Computed values

Compound  Space group  Method  Cell volume (hexagonal axes) [Å³]  Number of atoms in the cell
Lu2SiSe  R-3m  PBEsol  264.7  12